Simulation summary

Q: What does r²SCAN give for K2Bi2Ta2WO12 (Aea2)?
A: The cell volume (Z = 4) is 1023 Å³.

Task: estimate the r²SCAN+D3(BJ) result for Cl2GeY2 (#166).
Answer: unit-cell volume (hexagonal axes) 395.2 Å³ and number of atoms in the cell 15

Task: estimate the GGA-PBEsol result for CTaV2 (#63).
Answer: unit-cell volume (16 atoms) 186.3 Å³

Task: estimate the r²SCAN+rVV10 result for CdGaInTe4 (#82).
Answer: unit-cell volume (14 atoms) 475.9 Å³

Q: What does GGA-PBEsol give for Mo4Pd4Ti3V (#25)?
A: The cell volume (12 atoms) is 179.0 Å³ and the volume per atom is 14.92 Å³.

Q: What does r²SCAN give for cobalt monogermanide (#221)?
A: The unit cell volume (Z = 1) is 24.32 Å³ and the volume per atom is 12.16 Å³.

Q: What does Stillinger-Weber (force field) give for Cd2Hg2Se2STe (Pm)?
A: The cell volume V is 227.7 Å³, the number of atoms in the cell is 8 and the volume per atom is 28.46 Å³.

Q: What does r²SCAN give for GaHf2Li (#225)?
A: The volume of the conventional unit cell is 283.9 Å³ and the number of formula units Z is 4.

Task: estimate the HSE result for strontium iron arsenide (#139).
Answer: unit-cell volume (Z = 2) 207.5 Å³

Q: What does PBE+D3(BJ) give for Ag2Ga2SSe3 (#156)?
A: The volume of the conventional unit cell is 186.2 Å³ and the number of formula units Z is 1.

Task: estimate the r²SCAN result for LaPd4Ge (Cmmm).
Answer: cell volume V (Z = 2) 217.7 Å³ and volume per atom 18.14 Å³

Q: What does r²SCAN give for AgNaO4Zn3 (#8)?
A: The cell volume V is 230.6 Å³ and the number of atoms in the cell is 18.

Task: estimate the PET-MAD-S 1.6 (machine-learned potential) result for F6GaTl (#148).
Answer: unit cell volume (hexagonal axes) 318.2 Å³, number of atoms in the cell 24 and volume per atom 13.26 Å³

Q: What does r²SCAN+rVV10 give for Cu3K2Se3 (#193)?
A: The unit cell volume (Z = 2) is 419.7 Å³.

Task: estimate the r²SCAN result for Na2S6Sc2Ti (#12).
Answer: volume of the conventional unit cell (Z = 2) 463.3 Å³

Task: estimate the r²SCAN+U+rVV10 result for CrF6KNi (#10).
Answer: unit cell volume (45 atoms) 595.8 Å³

Task: estimate the HSE result for HgMgSSe2Zn (#9).
Answer: cell volume 598.6 Å³, number of atoms in the cell 24 and volume per atom 24.94 Å³

Task: estimate the r²SCAN result for Ga4Ru3Y2 (#69).
Answer: cell volume V 646.6 Å³, number of formula units Z 4 and volume per atom 17.96 Å³

Task: estimate the GGA-PBEsol result for Hf2RhZn (#225).
Answer: cell volume 275.8 Å³ and number of formula units Z 4

Task: estimate the MACE-MPA-0 (machine-learned potential) result for Hf2O6SnSr (#25).
Answer: volume of the unit cell 144.8 Å³ and number of formula units Z 1

Task: estimate the HSE result for HfZrTi2Fe4Ir4Ga4 (I-42m).
Answer: unit cell volume 444.9 Å³ and number of atoms in the cell 32

Task: estimate the TPSSh result for K3P (P63/mmc).
Answer: unit cell volume 288.6 Å³, number of formula units Z 2 and volume per atom 36.08 Å³

Task: estimate the r²SCAN result for MgS2Se2Zn3 (#156).
Answer: volume of the conventional unit cell 175.4 Å³ and number of formula units Z 1

Task: estimate the r²SCAN result for ordered W0.75Mo0.25 (#225).
Answer: unit cell volume (16 atoms) 253.1 Å³ and volume per atom 15.82 Å³